Simulation summary

Formula & Space group & Method & Remark & Result \\
\hline
Mo4PSi & #124 & r2SCAN & - & unit cell volume 169.8 Å³; number of atoms in the cell 12 \\
ordered LiZnGa0.5Al0.5As2 & #121 & r2SCAN & - & volume of the conventional unit cell (20 atoms) 389.6 Å³ \\
MgMn3Se3Te & #156 & r2SCAN & not the ground state & cell volume 220.0 Å³; number of atoms in the cell 8; volume per atom 27.51 Å³ \\
TcFe8 & Fmmm & r2SCAN & - & cell volume (Z = 4) 436.3 Å³ \\